Calculations on SrCaZnP2 (Cmc21) (at 600 K) with r2SCAN yield a wavenumber below which modes carry 50% of the heat in a polycrystal with 100 nm grains of 62 cm-1 and a wavenumber below which modes carry 90% of the heat in a polycrystal with 100 nm grains of 148 cm-1.
Calculations on 3R-MoTe2 with r²SCAN+rVV10 yield a one-dimensional rms displacement of Mo atoms at 298 K of 0.080 Å and a one-dimensional rms displacement of Te atoms at 298 K of 0.085 Å.
With r²SCAN with hybrid band edges, we obtain for amorphous Y0.7Al0.3O0.91N0.39 on 4H-SiC (remark: a learned potential made the glass; this method failed a lab check: barrier for electrons) an electron tunneling barrier of 0.180 eV.
With r2SCAN, we obtain for SnV2 (I4/mmm, #139) (ε_biax = +2% in the (100) plane) a lowest zone-center optical phonon frequency (negative if imaginary) of 167.4 cm-1.
With r2SCAN, we obtain for DyPtSb (F-43m) (at 600 K) a median MFP of heat-carrying phonons of 13 nm, a median group velocity of heat-carrying phonons of 1.8 km/s and a median lifetime of heat-carrying phonons of 5.9 ps.
With r2SCAN, we obtain for W2BiKO8 (I-4, #82) a lowest zone-center optical phonon frequency (negative if imaginary) of -29.05 cm-1, an average ε∞ of 4.338, a static refractive index n(0) averaged over directions of 2.083 and an optical anisotropy Δn (ne − no) of -0.060.
Calculations on Sn3Zn4CdSr2 (P-4m2, #115) with r2SCAN yield a Sn 5p orbital occupancy per atom of 4.0 and an occupied Sn 5p band centre relative to EF of -2.66 eV.
Calculations on the (001) Al4Mn surface (Cm, #8) (terminated by 2 Al over 2 Al and Mn) with r2SCAN yield a workfunction of 4.2 eV.
With r²SCAN+U, we obtain for CrSrNaO4 (P21/m, #11) a Curie–Weiss temperature of 4.4 K.
Calculations on Zn2Mg15Sr2 (R-3m, #166) with r2SCAN yield a density of states at the Fermi level of 0.45 per eV per atom.
Calculations on GaCu2Ba (R-3m, #166) with r2SCAN yield a Ba 5p orbital occupancy per atom of 6.0, an occupied Ba 5p band centre relative to EF of -14.11 eV, a Cu 3d orbital occupancy per atom of 9.8, an occupied Cu 3d band centre relative to EF of -3.13 eV, a Ga 4s orbital occupancy per atom of 1.4 and an occupied Ga 4s band centre relative to EF of -6.64 eV.
With r²SCAN+rVV10, we obtain for Au2Cs6I2Br (C2/m, #12) a dNN(Cs–Au) of 3.60 Å, a dNN(Cs–Br) of 3.61 Å and a dNN(Cs–I) of 3.80 Å.
Calculations on Ag2Ni3Mg (P-3m1, #164) with MS0 yield an enthalpy of formation of 0.2 eV per atom.
Calculations on Ir4SrSi3 (P4/mmm, #123) with r2SCAN yield a ρλ product along the least favorable axis of 14.4 ×10⁻¹⁶ Ω m².
With r²SCAN+rVV10, we obtain for Tl3Se2S (Immm, #71) an enthalpy of formation of -0.3 eV per atom.
With PBEsol, we obtain for V4WRu (Cmmm) a Debye temperature from elastic constants of 471.8 K.
With r2SCAN, we obtain for Y4Mg3Co2 (P2/m) a stiffness matrix element C46 of -2.5 GPa.
Calculations on the 193Ir Mössbauer resonance in AlIrCe (Pnma, #62) with r2SCAN yield an Ir isomer shift relative to Ir metal of 1.76 mm/s.
Calculations on Sb on Cu's site in AgCu2SbS4 (I-42m) (in the growth that favours it most) with r²SCAN with HSE06 band edges (remark: further charges may be stable) yield a formation energy for EF in the middle of the band gap of 2.15 eV.
With r²SCAN+U, we obtain for Ti4Cu3Li2Na3O12 (P-1, #2) (remark: without LO-TO splitting) an ω_max(Γ) of 746 cm-1.
With HSE06, we obtain for RhClF8 (P-1, #2) a calculated Eg^dir of 2.03 eV.
Calculations on InZn3Co12N3 (R3m, #160) with r2SCAN yield a magnetization M of 0.8 μ_B/atom.
Calculations on CaCuSi2 (P21/m) with r2SCAN yield a density of 3.78 g/cm³, a signed distance to the hull of all other phases (positive above) of 34 meV atom⁻¹, a cohesive energy of 4.26 eV per atom and a Fermi-level density of states of 0.18 per eV per atom.
With r²SCAN+U, we obtain for LiMnC2O6 (P-1, #2) (for T = 300 K) a lattice thermal conductivity κL of 4.9 W/(m·K), an isotope-pure lattice thermal conductivity (LTC) of 4.9 W/(m·K), a lattice thermal conductivity of a polycrystal with 100 nm grains of 4.1 W/(m·K), a phonon thermal diffusivity Dph of 1.8 mm²/s and a CV/V of 2.72 MJ/(m³ K).
Calculations on GaHo3O6 (Cmc21, #36) with r2SCAN (remark: 4f levels left out) yield a distance to the convex hull of 0.0 meV atom⁻¹ and a density of 8.46 g/cm³.
Calculations on Ge2OsTe2 (P21/c, #14) with r²SCAN+rVV10 yield a volume of 22 Å^3/atom.
Calculations on NbCo2Pd (P4/mmm) with r2SCAN yield a lightness (L*) of 86, an a* of 0.00, a yellowness (b*) of -2 and a C* value in CIELAB color space of 2.
Calculations on the (211) ZrAsS surface (P4/nmm, #129) with r²SCAN+rVV10 yield a workfunction of 4.8 eV.
Calculations on an arsenic–carbon defect pair (As(Si)–C(i)) in diamond cubic Si with r2SCAN yield an ε(+/0) − Ev of 0.45 eV and an ε(0/−) − Ev of 0.58 eV.
Calculations on CdNaRbF6 (P312, #149) (+3% shear, axes [11-20] and [0001]) with CHGNet 0.3.0 (machine-learned potential) yield an energy difference ΔE with respect to the unstrained lattice of 0.398 meV atom⁻¹ and a stress in shear of 0.226 GPa.
Calculations on Cr on Ga's site in GaAlO3 (R32) with HSE06 (remark: further charges may be stable) yield an ε(2+/+) − Ev of 0.45 eV, an Ec − ε(2+/+) of 5.58 eV, an ε(+/0) − Ev of 1.37 eV, an Ec − ε(+/0) of 4.66 eV, an ε(0/−) − Ev of 5.60 eV and an Ec − ε(0/−) of 0.43 eV.
With r2SCAN, we obtain for Zn2Ni9Mn (P4/mmm, #123) a dNN(Ni–Ni) of 2.49 Å, a dNN(Ni–Zn) of 2.49 Å and a dNN(Mn–Ni) of 2.50 Å.